Simulation summary

r²SCAN run on BiSb5WO12 in P1, #1 finished: average distance d_avg from Sb to the 7 nearest atoms = 2.621 Å